Simulation summary

crystal & space group & system & method & remark & result \\
\hline
TaRh2Ga(110) slab & P4/mmm & film 8.1 angstroms in thickness & r2SCAN+D3(BJ)-ATM+SOC & - & density of states within about 0.2 eV of the Fermi level 0.698 states/eV per atom \\
GdYP2 & R-3m & - & r2SCAN & - & density of states within about 0.2 eV of the Fermi level 0.079 states/eV per atom; spin polarisation near the Fermi level 29.29 %; largest spin moment on one atom 6.790 μB \\
WMoSi2 & Imm2 & on the lattice of WTiSi2 & r2SCAN+D3(BJ)-ATM+SOC & - & density of states within about 0.2 eV of the Fermi level 0.735 states/eV per atom; mean Fermi velocity 4.937 10⁵ m/s \\
tetragonal diplatinum silicide & - & +5.4% shear deformation between [110] and [001] & r2SCAN & - & density of states within about 0.2 eV of the Fermi level 0.235 states/eV per atom; mean Fermi velocity 11.03 10⁵ m/s; energy relative to the unstrained cell 8.473 meV/atom; shear stress 3.312 GPa \\
LaPt4Al3 & R-3m & +2.25% biaxial (11-20) strain at constant perpendicular cell length & r2SCAN-L & - & density of states within about 0.2 eV of the Fermi level 0.270 states/eV per atom \\
V5Mo & Cmmm & - & OFR2 & - & density of states within about 0.2 eV of the Fermi level 1.420 states/eV per atom \\
3R-tantalum disulfide & - & uniaxially strained by +1% along [1-100] & MN15-L & - & density of states within about 0.2 eV of the Fermi level 0.762 states/eV per atom; mean Fermi velocity 2.628 10⁵ m/s \\
CaCuO2 & P2_1/m & under 2 GPa & r2SCAN+D3(BJ) & - & density of states within about 0.2 eV of the Fermi level 0.228 states/eV per atom \\
ScCuB(100) slab & Cmcm & film 5.1 angstroms in thickness & r2SCAN & doubtful & density of states within about 0.2 eV of the Fermi level 0.551 states/eV per atom \\
Sc3S2(0001) slab & R-3c & film 5.8 angstroms in thickness & LDA & - & density of states within about 0.2 eV of the Fermi level 1.333 states/eV per atom \\
Au3Sn2Bi2 & C2/m & - & HSE06 & - & density of states within about 0.2 eV of the Fermi level 0.333 states/eV per atom \\
LaRhZn & P-62m & - & LDA (VWN) & - & density of states within about 0.2 eV of the Fermi level 0.506 states/eV per atom \\
Ti7Ir & Pm-3 & - & LDA & - & density of states within about 0.2 eV of the Fermi level 1.653 states/eV per atom \\
Co3GeSi & Cmcm & biaxial ε∥ = -1.6%, (001) plane & WC & - & density of states within about 0.2 eV of the Fermi level 0.581 states/eV per atom; spin polarisation near the Fermi level -7.77 %; largest spin moment on one atom 0.543 μB \\
CaHf4Zn5 & P4/mmm & - & PBEsol & - & density of states within about 0.2 eV of the Fermi level 0.431 states/eV per atom \\
HfZrVN2 & R3m & on the lattice of HfZrNbN2 & r2SCAN+SOC & - & density of states within about 0.2 eV of the Fermi level 0.507 states/eV per atom \\
YScCu(110) slab & I4mm & film 7.0 angstroms in thickness & HSE06 & - & density of states within about 0.2 eV of the Fermi level 1.126 states/eV per atom \\
SrCaIrRh3 & R3m & - & PBEsol & - & density of states within about 0.2 eV of the Fermi level 1.062 states/eV per atom \\
La6GaPb2 & Amm2 & - & PBEsol & doubtful: it relaxed to a cell whose proportions differ from the given one's by over 8% & density of states within about 0.2 eV of the Fermi level 0.969 states/eV per atom \\
dihafnium sulfide & P6_3/mmc & +2.4% biaxial (10-10) strain at constant perpendicular cell length & r2SCAN & doubtful & density of states within about 0.2 eV of the Fermi level 0.479 states/eV per atom \\
RhAu & I4_1/amd & keeping the RhPt lattice & r2SCAN+SOC & - & density of states within about 0.2 eV of the Fermi level 0.743 states/eV per atom; largest spin moment on one atom 0.935 μB; largest orbital moment on one atom, in size 0.037 μB \\
Ti5Au2Al(100) slab & I4/mmm & film 4.0 angstroms in thickness & PBEsol & - & density of states within about 0.2 eV of the Fermi level 1.548 states/eV per atom \\
Co2AuSn & P4/mmm & +2% biaxial strain in the (100) plane & MVS & - & density of states within about 0.2 eV of the Fermi level 1.254 states/eV per atom; mean Fermi velocity 2.402 10⁵ m/s; spin polarisation near the Fermi level -71.54 %; largest spin moment on one atom 1.527 μB \\
TaIrSi2 & Pmc2_1 & - & PBEsol & - & density of states within about 0.2 eV of the Fermi level 0.320 states/eV per atom; shear modulus (Hill average) 63.74 GPa; Young's modulus (Hill average) 173.7 GPa; Poisson's ratio (Hill average) 0.363; longitudinal speed of sound in a polycrystal 4.886 km/s; transverse speed of sound in a polycrystal 2.268 km/s \\
Sm2ZnGa & P4/mmm & - & LDA & - & density of states within about 0.2 eV of the Fermi level 5.490 states/eV per atom; mean Fermi velocity 0.593 10⁵ m/s; spin polarisation near the Fermi level 89.75 %; largest spin moment on one atom 5.637 μB \\
ordered Zr0.25Ti0.75N & I4/mmm & - & PBEsol & - & density of states within about 0.2 eV of the Fermi level 0.407 states/eV per atom \\
RuCuAl2 & P63mc & - & LDA (VWN) & doubtful & density of states within about 0.2 eV of the Fermi level 0.448 states/eV per atom \\
Rh3Si(101) slab & I4/mcm & film 6.5 angstroms in thickness & HSE06 & - & density of states within about 0.2 eV of the Fermi level 0.591 states/eV per atom \\
LaTiSb2 & P4/nmm & - & OFR2 & - & density of states within about 0.2 eV of the Fermi level 0.771 states/eV per atom \\
Au3Cu & Pmmn & - & rMS-RPBEl & - & density of states within about 0.2 eV of the Fermi level 0.290 states/eV per atom; energy relative to the Pm-3m structure 15.43 meV/atom \\
TaW4Cr4 & I4/mmm & biaxial ε∥ = +1%, (001) plane & HSE06 & - & density of states within about 0.2 eV of the Fermi level 0.384 states/eV per atom \\
Hf2CrMn & Fm-3m & - & HSE06 & - & density of states within about 0.2 eV of the Fermi level 0.274 states/eV per atom; spin polarisation near the Fermi level -65.23 %; largest spin moment on one atom 3.241 μB \\